1. Zn6SSe2Te3 (Pmm2): PET-OMAD-S (machine-learned potential) unit-cell volume (12 atoms) 294.4 Å³
2. AlB2-type TaB2 (P6/mmm): LDA unit-cell volume (3 atoms) 26.52 Å³
3. Sr2YNbO6 (P21/c): r2SCAN+D4 unit-cell volume (Z = 2) 280.0 Å³, volume per atom 14.00 Å³
4. Cs3Zr2F11 (I4/mmm): r²SCAN unit-cell volume 714.6 Å³, number of formula units Z 2
5. BaSrNi2O6 (P-6m2): r²SCAN unit-cell volume 125.9 Å³, number of formula units Z 1, volume per atom 12.59 Å³
6. SrCaCu2P2 (P63/mmc): HSE06 unit-cell volume 237.0 Å³, number of atoms in the cell 12
7. Zn3MoO5 (P1): r²SCAN unit-cell volume 518.9 Å³, number of formula units Z 5
8. HfSi2GeO8 (Cmm2): MACE-MPA-0 (machine-learned potential) unit-cell volume (Z = 2) 227.7 Å³, volume per atom 9.489 Å³
9. RbAgSe4 (P212121): r2SCAN+rVV10 unit-cell volume 677.3 Å³, number of formula units Z 4
10. NiVO4 (P2/c): SevenNet-0 (machine-learned potential) unit-cell volume (12 atoms) 124.1 Å³
11. Fe8MnNi (P3m1): PET-OMat-S (machine-learned potential) unit-cell volume 103.5 Å³, number of formula units Z 1
12. LaPbO2Cl (P21/m): r²SCAN unit-cell volume 227.2 Å³, number of formula units Z 2
13. IrSnTe4 (P-1): LDA unit-cell volume (Z = 1) 160.4 Å³
14. HfRuFeGe (F-43m): r²SCAN unit-cell volume 226.3 Å³, number of atoms in the cell 16, volume per atom 14.15 Å³
15. Tl2CaS2 (R-3m): rev-vdW-DF2 unit-cell volume (hexagonal axes, Z = 3) 417.3 Å³, volume per atom 27.82 Å³
16. CoZr3Ni2Si3 (P3m1): r2SCAN+rVV10 unit-cell volume 147.8 Å³, number of formula units Z 1, volume per atom 16.42 Å³
17. YNiGa (P-6m2): PBEsol unit-cell volume 54.17 Å³, number of atoms in the cell 3, volume per atom 18.06 Å³
18. Ba4SbS2 (Cmcm): r²SCAN unit-cell volume 1085 Å³, number of formula units Z 4
19. NiAs-type PtSb: PBE unit-cell volume (Z = 2) 85.61 Å³
20. AgVF7 (Imma): r2SCAN+U unit-cell volume (36 atoms) 562.3 Å³
21. SrMnCl6 (R3): r2SCAN+U unit-cell volume (hexagonal axes, 24 atoms) 631.7 Å³
22. Pt2NiAl3 (P4/mmm): SevenNet-0 (machine-learned potential) (remark: doubtful: it relaxed to a cell whose proportions differ from the given one's by over 8%) unit-cell volume 82.68 Å³, number of formula units Z 1
23. tetragonal Bi2Pd: HSE06 unit-cell volume (Z = 2) 148.1 Å³
24. Sc3MgIr4 (Im-3m): r²SCAN unit-cell volume 257.1 Å³, number of atoms in the cell 16
25. full-Heusler Co2FeSi: r²SCAN (remark: doubtful) unit-cell volume 176.9 Å³, number of formula units Z 4
26. CsCl-type MgAu: PBEsol unit-cell volume (2 atoms) 34.52 Å³
27. Ba2AuGe3 (Fmmm): r²SCAN unit-cell volume (48 atoms) 1338 Å³, volume per atom 27.87 Å³
28. La2Pd8P (Amm2): r²SCAN unit-cell volume (Z = 2) 406.8 Å³
29. Mo2N3 (Cm): MACE-MPA-0 (machine-learned potential) unit-cell volume 223.0 Å³, number of formula units Z 4, volume per atom 11.15 Å³
30. Li4SiO4 (Cmcm): LAK unit-cell volume (Z = 4) 324.7 Å³
31. ordered In0.75Ga0.25Se (P3m1): PBE+D3(BJ) unit-cell volume (8 atoms) 225.6 Å³
32. K4As2Se5 (Cm): r²SCAN unit-cell volume 788.7 Å³, number of atoms in the cell 22